1. B2Ga2Al3As7 (R3m, no. 160): PET-MAD-S 1.6 (machine-learned potential) cell volume V (hexagonal axes, Z = 3) 849.4 Å³
2. trizinc diarsenide (Zn3As2) (P42/nmc, no. 137): revPBE+D3 cell volume V 786.0 Å³, number of formula units Z 8